The (010) surface of Li5ReN4 (Pmmn) (10.0 Å film) was studied in HSE06, where its surface electron affinity equals 1.37 eV. Within HSE06 with spin–orbit coupling, holes in LaMoO5 (P21/c) (remark: The holes are so heavy that they may hop rather than move in bands, which the calculation assumes) is found to have a Seebeck coefficient at 300 K (doping 1e+18 per cm³) of 780 μV/K, a Seebeck coefficient at 300 K (doping 1e+19 per cm³) of 582 μV/K, a Seebeck coefficient at 300 K (doping 1e+20 per cm³) of 383 μV/K and a Seebeck coefficient at 300 K (doping 1e+21 per cm³) of 175 μV/K. Within r²SCAN, CrNb₃O₁₂Sr₄ (#229) is found to have a magnon bandwidth of 172 meV. Ir₂Mg₈Zn (#12) was studied in r²SCAN, where its elastic constant (C44) equals 46.0 GPa, its elastic constant (C55) equals 15.6 GPa, its elastic constant (C66) equals 50.0 GPa, its elastic constant (C15) equals -14.5 GPa, its elastic constant (C25) equals 5.9 GPa and its elastic constant (C35) equals 0.3 GPa. Within r²SCAN+U, LiMg₁₄MnO₁₆ (#47) is found to have a magnetisation of 0.16 T. Cd3ZnSe4 (R3m) was studied in PBEsol, where its elastic Debye temperature equals 197.1 K. BiK₂O₆Pu (#225) was studied in r²SCAN+U, where its field gradient Vzz (K) equals 0.00 ×10²¹ V/m², its field gradient Vzz (O) equals 8.05 ×10²¹ V/m², its field gradient's asymmetry (O) equals 0.00, its quadrupole coupling size (O) equals 4.98 MHz and its highest NQR line (O) equals 1.50 MHz. Co₂FeMn₃O₂₄P₆ (#1) was studied in r²SCAN+U, where its other spins edge below the valence band top equals 0.79 eV and its other spins edge above the conduction band bottom equals 0.37 eV. MgTl2HfTe4 (P4/nbm) was studied in SCAN, where its hole mass (harmonic mean over directions) equals 0.698 m_e. Within r²SCAN+rVV10 with HSE06 band edges, monolayer MoSSe (S side down) on Cu(100) (remark: this method failed a lab check: a barrier's change between two contacts, against spectra) is found to have an electron barrier of 0.446 eV and a hole barrier of 1.501 eV. Within r²SCAN, RhTi₅ (#123) is found to have a largest atomic moment of 0.96 μB, a magnetisation of 0.00 T, a size of the spin polarisation at Fermi level of 0.00 % and a lead of parallel spins over the best other order of -60 meV per magnetic atom. 1T-S₂Ti (#164) (uniaxial strain ε = -1% along [112̄0]) was studied in LDA, where its lowest optical phonon at the zone centre (negative if imaginary) equals 197.6 cm⁻¹. CrF₉Mn₂Tl₃ (#12) was studied in r²SCAN+U, where its energy above hull equals 20 meV/atom, its density equals 6.85 g/cm³ and its formation energy with spin-orbit coupling equals -2.482 eV/atom. K2Ta15O32 (R-3) was studied in r²SCAN, where its largest atomic moment equals 0.06 μB, its magnetisation equals 0.02 T, its size of the spin polarisation at Fermi level equals 99 % and its lead of parallel spins over the best other order equals 9 meV per magnetic atom. Ba₂BiO₅Sc (#36) was studied in r²SCAN, where its field gradient Vzz (Bi) equals -13.5 ×10²¹ V/m², its field gradient's asymmetry (Bi) equals 0.99, its quadrupole coupling size (Bi) equals 138 MHz, its highest NQR line (Bi) equals 21.1 MHz, its field gradient Vzz (Sc) equals -1.54 ×10²¹ V/m² and its field gradient's asymmetry (Sc) equals 0.41. Ru2TiSi (Fm-3m) was studied in r²SCAN, where its magnetic moment equals 0.00 μB per atom. In on Cd's site in CdZn3Se4 (Amm2) was studied in HSE06, where its transition level above valence band (+1/0) equals 2.01 eV and its transition level below conduction band (+1/0) equals 0.02 eV. Within r²SCAN, the (0 0 1) facet of Lu₂O₄ (#12) (top layer O, then Lu) is found to have a tensile surface stress averaged over directions of 4.7 N/m. Within r²SCAN, CaIn₄Sn (#63) is found to have a shear modulus of 10.0 GPa, a Young's modulus of 27.8 GPa, a Poisson ratio of 0.39, a density of 6.49 g/cm³, a hydrostatic bulk modulus of 42.4 GPa and a universal anisotropy index of 3.2. Within r²SCAN, the (1 0 3) facet of AcGe₂ (#141) is found to have a surface energy of 0.67 J/m². Within r²SCAN+U, Rb2Cr(SO4)2·6H2O (P21/c) is found to have an energy above hull of 26 meV/atom and a density of 2.49 g/cm³. GeNi₂Te (#59) was studied in r²SCAN, where its electrons per atom (filled shells, Ni 3d) equals 8.9, its band centre from the Fermi level (filled shells, Ni 3d) equals -2.28 eV, its electrons per atom (filled shells, Ge 4s) equals 1.6, its band centre from the Fermi level (filled shells, Ge 4s) equals -9.03 eV, its electrons per atom (filled shells, Ge 4p) equals 2.9 and its band centre from the Fermi level (filled shells, Ge 4p) equals -3.78 eV. Ir₂S₃ (#60) was studied in PET-OMATPES (a learned potential that was trained on r²SCAN), at its own relaxed structure and not DFT's, where its formation energy equals -0.49 eV per atom. Experiment gives Ir2S3 (Pbcn) a formation enthalpy of -56 kcal/mol, or -0.486 eV/atom (298 K). Within r²SCAN, AgGaSr (#62) is found to have a mean Bader charge (Sr) of 1.34 e, a mean Bader charge (Ag) of -0.87 e and a mean Bader charge (Ga) of -0.47 e. Within r²SCAN+rVV10, Ni(111) on Zr-ended SrZrO3(101) (orthorhombic perovskite structure) (remark: this method failed a lab check: a work of adhesion's change between two substrates) is found to have a work of separation of 1.54 J/m², a work of adhesion (at most twice the metal's surface energy) of 1.54 J/m² and a contact angle of 112 degrees. Si₃Ge with an a-La₀.₈Zr₀.₂O₁.₆ overlayer was studied in r²SCAN with hybrid band edges (remark: a learned potential made the glass; this method failed its lab check), where its electron barrier equals 2.069 eV and its hole barrier equals 2.49 eV. 4H-SiC with an a-Hf₀.₉Sr₀.₁O₁.₆₃N₀.₁₈ overlayer was studied in r²SCAN with hybrid band edges (remark: a learned potential made the glass), where its hole barrier equals 1.781 eV. Within r²SCAN, NaRuO2 (C2/m) is found to have a log moment slope with log volume of 0.03 and a hydrostatic bulk modulus of 131 GPa. AgCa₃ (#187) was studied in r²SCAN, where its density equals 2.621 g/cm³, its mean distance to the nearest neighbour equals 3.290 Å, its lattice constant a equals 3.983 Å, its lattice constant c equals 10.52 Å and its mean distance from the Ag site to its 12 nearest neighbours equals 3.524 Å. B-O₅Ta₂ was studied in r²SCAN, where its rms displacement along one axis (O, 0 K) equals 5.4 pm, its rms displacement along one axis (O, 300 K) equals 7.7 pm, its rms displacement along one axis (Ta, 0 K) equals 2.7 pm and its rms displacement along one axis (Ta, 300 K) equals 6.0 pm. Within r²SCAN, Cr₃Si₂V₃ (#155) is found to have a quadrupole coupling size (Cr) of 7.71 MHz, a highest NQR line (Cr) of 3.85 MHz and a field gradient Vzz (Si) of 0.02 ×10²¹ V/m². Within r²SCAN, GeLa₄Si₃ (#25) (+1.5% isotropic strain within the (001) plane) is found to have a lattice constant a of 4.085 Å, a lattice constant b of 4.680 Å, a lattice constant c of 11.20 Å, a density of 5.526 g/cm³, a mean distance to the nearest neighbour of 2.895 Å and a shortest distance from La to its first shell of neighbours of 3.193 Å.